Computed values

compound & space group & method & remark & result \\
\hline
La2Sc4Ge3O2 & I4/mmm & r2SCAN & - & volume of the unit cell 444.8 Å³; number of formula units Z 2 \\
InCu$_{4}$Pd$_{5}$ & P4/mmm & r2SCAN & - & volume of the unit cell 140.2 Å³; number of atoms in the cell 10 \\
PbTlTeI & R3m & PET-OMAD-S (machine-learned potential) & - & volume of the unit cell (hexagonal axes, Z = 3) 443.7 Å³; volume per atom 36.98 Å³ \\
Sc$_{4}$O$_{3}$Te$_{3}$ & P2/m & SevenNet-0 (machine-learned potential) & doubtful: it relaxed to a cell whose proportions differ from the given one's by over 8% & volume of the unit cell 189.0 Å³; number of formula units Z 1 \\
Tl2HSI & P4mm & PBEsol & - & volume of the unit cell (5 atoms) 139.3 Å³ \\
BN & P-6m2 & r2SCAN+rVV10 & - & volume of the unit cell (Z = 2) 34.97 Å³ \\
Al$_{3}$CuNiCo & Amm2 & HSE06 & - & volume of the unit cell 148.8 Å³; number of atoms in the cell 12 \\
Hf$_{2}$CN$_{4}$ & P$\bar{3}$m1 & r2SCAN & - & volume of the unit cell (Z = 1) 85.89 Å³ \\